First-principles data

* TlCr(SO4)2 in C2/m: r2SCAN+U theoretical density 4.38 g/cm3, decomposition energy (negative if stable) -30 meV atom⁻¹
* LiCdBi in F-43m: r2SCAN+rVV10 theoretical density 6.88 g/cm3, decomposition energy (negative if stable) -38 meV atom⁻¹, atomization energy per atom 2.15 eV per atom, electronic DOS g(EF) 0.00 per eV per atom
* Rb3Sc3USe8 in R-3m: r2SCAN+rVV10 shifted to the HSE06 gap computed optical absorption onset relative to Eg 0.04 eV, optical absorption edge at 10 μm⁻¹ (direct transitions only) 3.92 eV, direct-transition absorption coefficient α(589 nm) 0.54 per μm, ideal solar conversion efficiency of a 0.5 micron thick PV cell without phonon-assisted absorption 18.7 %
* MoCrRh₂ intermetallic in I4/mmm: r²SCAN 4d-projected electron count per Mo site in the occupied bands 5.1, centroid of the occupied Mo 4d PDOS (EF = 0) -2.83 eV, 3d-projected electron count per Cr site in the occupied bands 4.9, centroid of the occupied Cr 3d PDOS (EF = 0) -2.00 eV, 4d-projected electron count per Rh site in the occupied bands 8.2, centroid of the occupied Rh 4d PDOS (EF = 0) -3.13 eV
* ordered Mg₀.₅Cd₀.₅Te in R3m: r2SCAN+rVV10 specific heat (300 K) 0.244 kJ/(kg K)
* Pbam Bi2Al4O9(100) on Fm-3m SrO(100), fit 2: r2SCAN+rVV10 with HSE06 band edges valence-band edge of Bi₂Al₄O₉ above that of SrO -0.356 eV, conduction-band edge of Bi₂Al₄O₉ above that of SrO -1.27 eV
* P-3m1 Pr2O2S(0001) on P63/mmc MoSe2(0001): r2SCAN+rVV10 work of separation (WoS) 0.357 J m-2, shortest distance across the interface 3.11 Å, potential step due to the interface dipole -0.00199 eV
* Nb3Mo5 in C2: PBEsol volume per atom 16.1 Å^3/atom
* Si₂BAs in I4̄2d: HSE06 + SOC electrical conductivity per relaxation time σ/τ of the undoped material at 300 K 2e-05 ×10¹⁸ per Ω m s, electrical conductivity per relaxation time σ/τ of the undoped material at 600 K 0.021 ×10¹⁸ per Ω m s, electrical conductivity per relaxation time σ/τ of the undoped material at 900 K 0.29 ×10¹⁸ per Ω m s
* P63/mmc C(0001) on P21/c CaTiSiO5(100): r2SCAN+rVV10 (remark: this method failed a lab check: work of separation) work of separation (WoS) 0.339 J m-2
* calcium yttrium manganese oxide CaYMn₂O₆ in Pmn2₁: r2SCAN+U bulk resistivity times mean free path along the axis where the product is largest 49.1 ×10⁻¹⁶ Ω m², transport spin polarization Pt 100 %
* Sr2GaGeAs in P21/m: r2SCAN+rVV10 imaginary part of the interband dielectric function at 3 eV 11, imaginary part of the interband dielectric function at 5 eV 7.3
* K₂Li(NH₂)₃ in P4₂/m: r²SCAN Fröhlich α (electrons) 4.24, polaron binding energy for electrons 175 meV, electron effective mass including polaronic renormalisation 1.4 m₀, effective longitudinal optical phonon frequency 39 meV
* Ca₆AsP₂N in P2₁/c: r²SCAN n-type DOS effective mass 0.43 m₀, effective density of states in the conduction band at 300 K 7.1e+18 cm⁻³, energy of the next conduction band above the lowest one 0.00 eV, mh* 2.7 m₀, hole DOS mass mdh 3.7 m₀, VB effective density of states at 300 K 1.8e+20 cm⁻³
* YTi₂Pd₈ intermetallic in C2/m: r²SCAN volume per atom 16.0 Å^3/atom
* chromium cobalt nitride Cr₃Co₂N in P4₁32: r²SCAN Cr 3d PDOS at EF (states/eV/Cr atom) 0.53, Co 3d PDOS at EF (states/eV/Co atom) 0.38, N 2p PDOS at EF (states/eV/N atom) 0.11
* Ti₅Ni₂ intermetallic in C2/c: r²SCAN total magnetic moment per atom 0.00 Bohr magnetons per atom
* Sr₂Pd₂In₃ intermetallic in C2/m: r²SCAN reflectivity (450 nm) 48 %, reflectivity (550 nm) 55 %, reflectivity (633 nm) 58 %, reflectivity (650 nm) 59 %
* tungsten(VI) oxide in P2₁/c, interstitial oxygen: HSE06 (remark: further charges may be stable) (2+/0) CTL above the VBM 1.53 eV, (2+/0) CTL below the CBM 1.54 eV, (0/-) CTL above the VBM 2.58 eV, (0/-) CTL below the CBM 0.50 eV, (-/2-) CTL above the VBM 2.64 eV, (-/2-) CTL below the CBM 0.43 eV
* Ti6O in P-31m: HSE06 electronic DOS in a window of about ±0.2 eV centered on the Fermi energy 0.460 states/eV per atom
* AgZn₅ intermetallic in F4̄3m: LAK electronic DOS in a window of about ±0.2 eV centered on the Fermi energy 0.262 states/eV per atom
* C₃₀H₃₂N₆NiO₄P₂S₄ in P1̄: HSE06 computed electronic band gap 1.68 eV
* NiCu₄Ga intermetallic in C2/m: r²SCAN 4p-projected electron count per Ga site in the occupied bands 2.8, centroid of the occupied Ga 4p PDOS (EF = 0) -4.29 eV
* NaGeP in R3m: r2SCAN+rVV10 energy above hull (E_hull) 0.0 meV atom⁻¹, atomization energy per atom 3.28 eV per atom, theoretical density 3.28 g/cm3